First-principles data

With r2SCAN with HSE06 band edges, we obtain for Cu vacancy in 3R beta-CuSCN [R3m] (in equilibrium with the phases into which the crystal would decompose) (remark: further charges may be stable) a formation energy with Fermi level at valence band top (charge -1) of 0.79 eV.
Calculations on SbSBr [C2/m] (2 GPa) with vdW-DF2 yield a lowest optical phonon at the zone centre (negative if imaginary) of 39.40 cm⁻¹.
Calculations on TiRa4O6 [Cmcm] with r2SCAN meta-GGA yield a volume of 19.1 Å³/atom.
Calculations on dhcp Pd [P63/mmc] with PET-MAD-S 1.6 (machine-learned potential) yield a lowest optical phonon at the zone centre (negative if imaginary) of 49.64 cm⁻¹.
With r2SCAN meta-GGA, we obtain for Rb3Pm(BO3)2 [P-3m1] (remark: 4f levels left out) an energy above hull of 0.0 meV/atom and a density of 4.29 g/cm³.
With r2SCAN+rVV10, we obtain for Y3CaAs4 [P2/c] a states at the Fermi level per eV per atom of its element (Ca 3d) of 0.19, a states at the Fermi level per eV per atom of its element (Y 4d) of 0.15, a states at the Fermi level per eV per atom of its element (As 4s) of 0.003 and a states at the Fermi level per eV per atom of its element (As 4p) of 0.53.
With r2SCAN meta-GGA, we obtain for Pd4NaAs3 [Imm2] a permittivity at 633 nm (ε1) of -1.9 and a permittivity at 633 nm (ε2) of 18.
Calculations on SnNi2Ca [R-3m] with r2SCAN meta-GGA yield a states at the Fermi level per eV per atom of its element (Ca 3d) of 0.21, a states at the Fermi level per eV per atom of its element (Ni 3d) of 0.62, a states at the Fermi level per eV per atom of its element (Sn 5s) of 0.024 and a states at the Fermi level per eV per atom of its element (Sn 5p) of 0.48.